First-principles data

Within optB86b-vdW, potassium peroxide (K2O2) in Cmce is found to have a cell volume of 299.7 Å³ and a number of atoms in the cell of 16.
Within LDA, NaHgSb in P4/nmm is found to have a cell volume V of 153.8 Å³ and a number of formula units Z of 2.